DFT results

α-osmium tetraphosphide [No. 14], at 300 K by r2SCAN meta-GGA -> 50% thermal conductivity accumulation frequency 70 1/cm, 90% thermal conductivity accumulation frequency 152 1/cm
Na3La9O3(BO3)8 [No. 189], at 300 K by r2SCAN meta-GGA -> 50% thermal conductivity accumulation frequency 51 1/cm, 90% thermal conductivity accumulation frequency 152 1/cm
SrBi2O6 [P63/mcm], at 600 K by r2SCAN meta-GGA -> 50% thermal conductivity accumulation frequency 47 1/cm, 90% thermal conductivity accumulation frequency 187 1/cm
MnSc2VO6 [P1], at 600 K by r2SCAN+U -> 50% thermal conductivity accumulation frequency 74 1/cm, 90% thermal conductivity accumulation frequency 196 1/cm
Dy3NiAlS7 [No. 173], at 600 K by r2SCAN meta-GGA -> 50% thermal conductivity accumulation frequency 36 1/cm, 90% thermal conductivity accumulation frequency 83 1/cm
tetragonal spinel cobalt manganite, at 600 K by r2SCAN+U -> 50% thermal conductivity accumulation frequency 76 1/cm, 90% thermal conductivity accumulation frequency 261 1/cm
SiN2 [Pa-3], at 300 K by r2SCAN meta-GGA -> 50% thermal conductivity accumulation frequency 261 1/cm, 90% thermal conductivity accumulation frequency 545 1/cm
aragonite-type europium(II) carbonate, at 300 K by r2SCAN meta-GGA -> 50% thermal conductivity accumulation frequency 48 1/cm
MgMn5O8 [No. 119], at 300 K by r2SCAN+U -> 50% thermal conductivity accumulation frequency 77 1/cm, 90% thermal conductivity accumulation frequency 257 1/cm
ordered Ba0.5Sr0.5F2 [No. 123], at 300 K by r2SCAN meta-GGA -> 50% thermal conductivity accumulation frequency 55 1/cm, 90% thermal conductivity accumulation frequency 184 1/cm
diphosphorus trisulfide [No. 31], at 600 K by r2SCAN+rVV10 -> 50% thermal conductivity accumulation frequency 76 1/cm, 90% thermal conductivity accumulation frequency 203 1/cm
La2ScAlS6 [No. 14], at 300 K by r2SCAN meta-GGA -> 50% thermal conductivity accumulation frequency 49 1/cm, 90% thermal conductivity accumulation frequency 217 1/cm
strontium hexaluminate [No. 186], at 600 K by r2SCAN meta-GGA -> 50% thermal conductivity accumulation frequency 118 1/cm, 90% thermal conductivity accumulation frequency 408 1/cm
chalcopyrite zinc tin phosphide [No. 122], at 600 K by r2SCAN meta-GGA -> 50% thermal conductivity accumulation frequency 52 1/cm, 90% thermal conductivity accumulation frequency 102 1/cm
B20 NiSi [P213], at 300 K by r2SCAN meta-GGA -> 50% thermal conductivity accumulation frequency 87 1/cm, 90% thermal conductivity accumulation frequency 160 1/cm
Li3CeSb2 [P-3m1], at 600 K by r2SCAN meta-GGA -> 50% thermal conductivity accumulation frequency 46 1/cm, 90% thermal conductivity accumulation frequency 86 1/cm